Q: What does r2SCAN meta-GGA give for Ti3Si2 (space group P4/mbm)?
A: The a-axis plasma energy is 3.0 eV and the ω_p (E ∥ c) is 4.3 eV.

Q: What does r2SCAN meta-GGA give for CaPdIn (space group Pnma)?
A: The plasma frequency is 4.4 eV, the rms electron speed at E_F is 0.61 ×10⁶ m/s, the total density of states at E_F (spin up + spin down) is 0.44 per eV per atom, the λ_ep is 0.30, the transport electron-phonon coupling constant is 0.30 and the phonon energy ħω where cumulative λ_tr(ω) reaches λ_tr/2 is 10 meV.